DFT results

| Compound | Symmetry | Theory | Remark | Result |
|---|---|---|---|---|
| Au4Mg2YSr | R-3m, rhombohedral | r²SCAN | - | ρλ along the worst axis 28.1 ×10⁻¹⁶ Ω m² |
| Sb2B2PAs3 | Cm, monoclinic | PET-OMat-S (machine-learned potential) | - | frequency of the lowest Γ-point optical mode (negative values denote imaginary frequencies) 57.95 cm-1 |
| Fe5O3F7 | C2 | r2SCAN+U | - | theoretical bandgap 0.88 eV |
| Zr4GeSSe9 | Cm, monoclinic | HSE06+D3(BJ) | - | theoretical bandgap 0.59 eV |
| Sr10Fe10O27 | Pmm2 | HSE06 | - | largest magnitude of the magnetisation integrated over one Fe-centred atomic sphere 3.89 μB; largest magnitude of the magnetisation integrated over one O-centred atomic sphere 0.22 μB |
| Ag2HgNpO6 | P-1 | r²SCAN | - | mean atomic volume 15.7 A^3/atom |
| Au3Nd3As4(110) surface | I-43d, cubic | r²SCAN | - | γ_surf 0.84 J/m² |
| Al2Sr3Ge4 | C2/m, monoclinic | r2SCAN with spin–orbit coupling | The undoped crystal's own electrons and holes change the coefficient by 10 μV/K or more up to 10¹⁹ per cm³ at 300 K, up to 10²⁰ at 600 K and up to 10²⁰ at 900 K, and the second set's often at heavier doping and lower temperature too. Those values, of which some even have their sign reversed, hang on the overlap, and on giving electrons and holes the same relaxation time. r2SCAN can close a real gap. HSE06 gives these bands no gap | undoped Seebeck coefficient at 300 K in the density-of-states scattering model 0 uV/K; undoped Seebeck coefficient at 600 K in the density-of-states scattering model -20 uV/K; undoped Seebeck coefficient at 900 K in the density-of-states scattering model -23 uV/K |
| LuMg(110) [Pm-3m]/La4Ti3O12(10-14) [R-3] stack | - | r2SCAN+rVV10 | - | smallest cross-interface atomic separation 2.06 Å; potential step due to the interface dipole 1.91 eV |
| ZrScLa2P4 | P2/m, monoclinic | r²SCAN | - | mean atomic volume 22.8 A^3/atom |
| VYTlCl6 | P-31c, trigonal | r2SCAN+U+rVV10 | - | theoretical bandgap 3.13 eV |
| chalcopyrite AlAgS2 | - | r²SCAN | - | frequency of the strongest IR mode 441 cm-1; IR intensity of the most intense mode 564 km/mol; total infrared absorption intensity 1471 km/mol; highest longitudinal-optic (LO) polar mode frequency 492 cm-1 |